Simulation summary

Compound; Symmetry; Theory; Result
YPuO4; P4/mmm, No. 123; r2SCAN+U; μ_0M 0.47 T
K2Sr2NpO6; C2/m, No. 12; r2SCAN+U; μ_0M 0.056 T
In2GaNpBr6; R3, No. 146; r2SCAN+rVV10; μ_0M 0.13 T
NaVBr4; P-1, No. 2; r2SCAN+U+rVV10; μ_0M 0.14 T
Yb2CrH6; Fm-3m; r2SCAN; "μ_0M 0.27 T; DOS spin polarization at E_F -100 %"
europium oxysulfate; C2/c, No. 15; r2SCAN; "μ_0M 1.25 T; DOS spin polarization at E_F 100 %"
Ba4EuPt3O12; C2/m, No. 12; r2SCAN; "μ_0M 0.19 T; DOS spin polarization at E_F 95 %"
Ag3CrTi3S8; R-3m; r2SCAN; "μ_0M 0.042 T; DOS spin polarization at E_F -100 %"
Ti4CrSb2; I4/mcm; r2SCAN; "μ_0M 0.024 T; DOS spin polarization at E_F 2 %"
Na3HgF7; Cm, No. 8; r2SCAN; μ_0M 0.15 T
La5Ge3Se; P63/mcm, No. 193; r2SCAN; "μ_0M 0.042 T; DOS spin polarization at E_F 82 %"
Ce2Ge3O9; P-1, No. 2; r2SCAN+U; μ_0M 0.13 T